r2SCAN gives KAsS₂ in Cc, #9 a magnetic moment of 0.00 μB per atom. r2SCAN gives Rb2TaF7 in Pmmn a magnetic moment of 0.00 μB per atom. rVV10 predicts that ErSBr in Pmmn, #59 has a magnetic moment of 1.00 μB per atom. LDA predicts that MnCoPtAu₆ in Cm, #8 has a magnetic moment of 0.69 μB per atom. r2SCAN+rVV10 predicts that Au₄MoTe₄ in P3, #143 has a magnetic moment of 0.00 μB per atom. r2SCAN predicts that HfTi₂Nb₄Mo in R3m, #160 (remark: the magnetic order is undecided) has a magnetic moment of 0.00 μB per atom. HSE06 gives CePdBi in P6₃/mmc, #194 (in the CePdSb lattice) a magnetic moment of 0.34 μB per atom. r2SCAN+rVV10 gives AgCdCl4 in P21/c a magnetic moment of 0.00 μB per atom. r2SCAN+rVV10 predicts that Bi₂SnTe₅ in C2, #5 has a magnetic moment of 0.00 μB per atom. r2SCAN predicts that β-manganese sulfide in F-43m, #216 has a magnetic moment of 0.00 μB per atom. r2SCAN+U predicts that RbYbCoO₃ in Cmcm, #63 has a magnetic moment of 0.00 μB per atom. r2SCAN gives ordered Ba₀.₁₈₇₅Ca₀.₈₁₂₅ in Amm2, #38 a magnetic moment of 0.04 μB per atom. r2SCAN gives LaY3Mg in C2/m a magnetic moment of 0.00 μB per atom. r2SCAN+U gives Y₂NiCoO₆ in P2₁/c, #14 a magnetic moment of 0.30 μB per atom. r2SCAN gives Mo₄CrMn₃ in P4/mmm, #123 (under biaxial strain of +2% in the (001) plane) (remark: doubtful) a magnetic moment of 0.59 μB per atom. r2SCAN gives Cu₂O₃ (copper(III) oxide) in R-3c, #167 a magnetic moment of 0.00 μB per atom. r2SCAN predicts that K₂Zn₃SiAs₄ in Ibam, #72 has a magnetic moment of 0.00 μB per atom. r2SCAN gives CuAl₄As₃TeSe in Imm2, #44 a magnetic moment of 0.00 μB per atom. r2SCAN gives CaOsRuO₆ in P312, #149 (remark: doubtful) a magnetic moment of 0.00 μB per atom. r2SCAN+U gives Rb₂Pu₃AsO₁₂ in P-1, #2 a magnetic moment of 0.39 μB per atom. r2SCAN gives Fe₃Co₂Ni₃ in Immm, #71 a magnetic moment of 1.79 μB per atom. r2SCAN+rVV10 gives Ba₂AgGa in R3m, #160 a magnetic moment of 0.04 μB per atom. r2SCAN+rVV10 predicts that AuInMoS₄ in P-4m2, #115 has a magnetic moment of 0.00 μB per atom. r2SCAN+U+rVV10 gives CsFeI₃ in C2/c, #15 a magnetic moment of 0.00 μB per atom. HSE06 predicts that GdSnAl3 in I4mm has a magnetic moment of 1.46 μB per atom. PBEsol gives AgNi₅ in Pmmm, #47 (in the AgCu₅ lattice) a magnetic moment of 0.50 μB per atom. r2SCAN predicts that Ba₂Zn₃Se₅ in I4/mmm, #139 (remark: the magnetic order is undecided) has a magnetic moment of 0.03 μB per atom. r2SCAN+U gives NaGaTiO₄ in Pmmn, #59 a magnetic moment of 0.00 μB per atom. r2SCAN+U gives Rb₃Cu₂NiF₉ in P-3m1, #164 a magnetic moment of 0.00 μB per atom. HSE06 gives a Ru₂Co₃(100) slab in C2/m, #12 (slab thickness = 10.9 Å) a magnetic moment of 1.88 μB per atom. rSCAN predicts that Cu₂MnSiS₃Se in Cm, #8 (at 5 gigapascals) has a magnetic moment of 0.62 μB per atom. PBEsol predicts that RaFe₂Bi₂ in I4/mmm, #139 has a magnetic moment of 0.98 μB per atom.